Simulation summary

formula & space group & method & result \\
\hline
B2AsP & I-42d & HSE06 & calculated band gap 1.86 eV \\
Li2SrTa2O7 & Cmcm & r2SCAN shifted to the HSE06 gap & refractive index at long wavelengths 2.00; electronic permittivity 4.02; refractive index at 589 nm 2.05; birefringence at long wavelengths 0.034; birefringence at 589 nm 0.030; Abbe number 31 \\